Calculated properties

Sc4TeSe5 (C2) by hybrid DFT (HSE06) → calculated E_gap 1.75 eV
Cd0.75Mg0.25SiAs2 (I-42d), random alloy by hybrid DFT (HSE06) → calculated E_gap 1.66 eV